Computed values

monoclinic Cu2CoSiO5 (No. 12), at 300 K by r2SCAN+U -> median free path (heat carriers) 52 nm, median speed (heat carriers) 3.4 km/s, median lifetime (heat carriers) 13 ps
triclinic Sr3Ge2B6O16 (No. 2), at 600 K by DFT (r2SCAN) -> median free path (heat carriers) 11 nm, median speed (heat carriers) 3.1 km/s, median lifetime (heat carriers) 3.3 ps
monoclinic CaMg2F6 (No. 12), at 300 K by DFT (r2SCAN) -> median free path (heat carriers) 18 nm, median speed (heat carriers) 3.1 km/s, median lifetime (heat carriers) 5.1 ps
orthorhombic Mg3Mn2O8 (No. 64), at 600 K by r2SCAN+U -> median free path (heat carriers) 17 nm, median speed (heat carriers) 3.9 km/s, median lifetime (heat carriers) 4.1 ps
Ca2Sb (I4/mmm), at 600 K by r2SCAN+rVV10 -> median free path (heat carriers) 10 nm, median speed (heat carriers) 2.5 km/s, median lifetime (heat carriers) 4.0 ps
tetragonal Mg2CoH5, at 300 K by DFT (r2SCAN) -> median free path (heat carriers) 26 nm, median speed (heat carriers) 4.1 km/s, median lifetime (heat carriers) 5.5 ps
rhombohedral Ac2SiI2 (No. 166), at 300 K by r2SCAN+rVV10 -> median free path (heat carriers) 35 nm, median speed (heat carriers) 1.3 km/s, median lifetime (heat carriers) 24 ps
cubic NbO (No. 221), at 300 K by DFT (r2SCAN) -> median free path (heat carriers) 51 nm, median speed (heat carriers) 3.1 km/s, median lifetime (heat carriers) 18 ps
Au3F8 (P21/c), at 300 K by r2SCAN+rVV10 -> median free path (heat carriers) 14 nm, median speed (heat carriers) 1.3 km/s, median lifetime (heat carriers) 8.9 ps
PrNbO4 (C2/c), at 600 K by DFT (r2SCAN) -> median free path (heat carriers) 3.5 nm, median speed (heat carriers) 2.9 km/s, median lifetime (heat carriers) 1.3 ps
orthorhombic CuZnRhO4 (No. 74), at 300 K by DFT (r2SCAN) -> median free path (heat carriers) 170 nm, median speed (heat carriers) 3.3 km/s, median lifetime (heat carriers) 40 ps
GePO3F (P21/c), at 300 K by r2SCAN+rVV10 -> median free path (heat carriers) 10 nm, median speed (heat carriers) 2.1 km/s, median lifetime (heat carriers) 5.0 ps
monoclinic SrCo2O4 (No. 11), at 300 K by r2SCAN+U -> median free path (heat carriers) 54 nm, median speed (heat carriers) 3.7 km/s, median lifetime (heat carriers) 14 ps
spinel Ho2MgSe4, at 300 K by r2SCAN+rVV10 -> median free path (heat carriers) 100 nm, median speed (heat carriers) 1.8 km/s, median lifetime (heat carriers) 43 ps
monoclinic BiMgVO5 (No. 14), at 600 K by DFT (r2SCAN) -> median free path (heat carriers) 20 nm, median speed (heat carriers) 2.5 km/s, median lifetime (heat carriers) 7.5 ps
Ca2NH (Fd-3m), at 300 K by DFT (r2SCAN) -> median free path (heat carriers) 69 nm, median speed (heat carriers) 3.8 km/s, median lifetime (heat carriers) 13 ps
In2Se3 (Cc), at 300 K by r2SCAN+rVV10 -> median free path (heat carriers) 47 nm, median speed (heat carriers) 1.5 km/s, median lifetime (heat carriers) 27 ps
β1-K2UF6, at 300 K by r2SCAN+U -> median free path (heat carriers) 8.7 nm, median speed (heat carriers) 2.3 km/s, median lifetime (heat carriers) 3.6 ps
tetragonal Li2CaGeO4 (No. 121), at 600 K by DFT (r2SCAN) -> median free path (heat carriers) 7.8 nm, median speed (heat carriers) 3.6 km/s, median lifetime (heat carriers) 1.9 ps
monoclinic V3Si2O8 (No. 7), at 300 K by r2SCAN+U -> median free path (heat carriers) 87 nm, median speed (heat carriers) 4.5 km/s, median lifetime (heat carriers) 18 ps
rhombohedral ZrP2Se6 (No. 146), at 300 K by r2SCAN+rVV10 -> median free path (heat carriers) 37 nm, median speed (heat carriers) 1.7 km/s, median lifetime (heat carriers) 20 ps
Ca3AlP3 (Pnma), at 300 K by DFT (r2SCAN) -> median free path (heat carriers) 16 nm, median speed (heat carriers) 2.9 km/s, median lifetime (heat carriers) 5.2 ps
monoclinic HfTeO5 (No. 15), at 300 K by DFT (r2SCAN) -> median free path (heat carriers) 40 nm, median speed (heat carriers) 4.2 km/s, median lifetime (heat carriers) 9.0 ps
monoclinic CaGeSiO5 (No. 15), at 600 K by DFT (r2SCAN) -> median free path (heat carriers) 13 nm, median speed (heat carriers) 4.1 km/s, median lifetime (heat carriers) 2.8 ps